Calculated properties

MACE-MPA-0 (machine-learned potential) gives hexagonal diamond Si a unit cell volume (4 atoms) of 82.25 Å³. DFT (PBE) gives Al1 Au2 Ga3 P6 [Cm, no. 8] a unit cell volume of 503.1 Å³ and a number of formula units Z of 2. r2SCAN+SOC predicts that As1 Mo3 [Pm3̄n, no. 223] has a unit cell volume (8 atoms) of 120.3 Å³. PET-MAD-S 1.6 (machine-learned potential) predicts that alpha-cristobalite SiO₂ [P4₁2₁2, no. 92] has a unit cell volume (Z = 4) of 172.4 Å³.